With SevenNet-l3i5 (machine-learned potential), we obtain for HfMgF6 (Fm-3m) a volume of the conventional unit cell (Z = 4) of 513.7 Å³.

Calculations on Al6Ag (R-3) with EAM (force field) yield a cell volume (hexagonal axes) of 349.9 Å³ and a number of formula units Z of 3.

With r²SCAN, we obtain for PbPdLa (P-62m) a volume of the unit cell of 225.4 Å³ and a number of atoms in the cell of 9.

Calculations on Dy2CoGe2 (C2/m) with r²SCAN yield a cell volume of 392.2 Å³ and a number of atoms in the cell of 20.

Calculations on MnRu2Ge (Fm-3m) with r²SCAN yield a cell volume V (Z = 4) of 213.0 Å³ and a volume per atom of 13.31 Å³.

With r²SCAN, we obtain for MgBa2O2I2 (I4/mmm) a unit cell volume (Z = 2) of 373.7 Å³.

With PET-OMat-S (machine-learned potential), we obtain for PdNi3PtZr (Cc) a cell volume V (24 atoms) of 333.1 Å³ and a volume per atom of 13.88 Å³.

Calculations on TiCu2O4 (C2/c) with r²SCAN+U+rVV10 yield a unit cell volume of 1233 Å³ and a number of formula units Z of 16.

Calculations on InB4Sb5 (R3m) with r²SCAN yield a volume of the conventional unit cell (hexagonal axes, 30 atoms) of 652.3 Å³.

With MACE-MPA-0 (machine-learned potential), we obtain for IrPd2PtSi4 (Pm) a conventional cell volume of 118.9 Å³ and a number of atoms in the cell of 8.

With PBEsol, we obtain for Sn6AgCuAu4 (P3m1) a cell volume (12 atoms) of 261.1 Å³.

With r²SCAN+D3(BJ), we obtain for Nd2O2Te (P-3m1) a cell volume V (Z = 1) of 103.7 Å³.

With MS2, we obtain for TiZr2HfN4 (Pmm2) a cell volume (8 atoms) of 89.96 Å³.

With PBEsol, we obtain for Zn4In2Ca (I4/mmm) a volume of the unit cell of 279.6 Å³ and a number of atoms in the cell of 14.

With r²SCAN+rVV10, we obtain for BiCuC2O6 (P6_3/mmc) a volume of the unit cell (20 atoms) of 286.2 Å³.

Calculations on Bi2Ge2Po2Te3 (P3m1) with r²SCAN+D4 yield a cell volume V of 291.1 Å³ and a number of formula units Z of 1.

Calculations on BaZr(PO4)2 (P-3m1) with r²SCAN yield a conventional cell volume (Z = 1) of 181.8 Å³.

Calculations on Zr4HfC4 (I4/m) with r²SCAN yield a unit-cell volume (18 atoms) of 260.3 Å³ and a volume per atom of 14.46 Å³.

Calculations on PtNiZr2 (P2_1/m) with r²SCAN yield a volume of the unit cell of 143.4 Å³, a number of atoms in the cell of 8 and a volume per atom of 17.92 Å³.

With r²SCAN, we obtain for Cd4BeSSe4 (R3m) a unit-cell volume (hexagonal axes, 30 atoms) of 773.3 Å³.

With PET-MAD-S 1.6+D3(BJ) (machine-learned potential), we obtain for MoW2S4Te2 (Cm) a conventional cell volume of 367.7 Å³, a number of formula units Z of 2 and a volume per atom of 20.43 Å³.

With PBEsol, we obtain for CaSn4 (I4/mmm) a cell volume V of 296.0 Å³ and a number of atoms in the cell of 10.

With r²SCAN, we obtain for SnCuLaSeS2 (Cmcm) a volume of the unit cell (Z = 4) of 588.0 Å³.

With PBE, we obtain for InHf4S8 (F-43m) a volume of the unit cell (52 atoms) of 1201 Å³ and a volume per atom of 23.10 Å³.